Calculated properties

Ti$_{6}$GaC (R$\bar{3}$), isolated Pd solute atom by r2SCAN => heat of solution of Pd -0.98 eV, heat of solution of Pd at saturation 0.39 eV, change of volume by one atom of Pd 0.3 Å³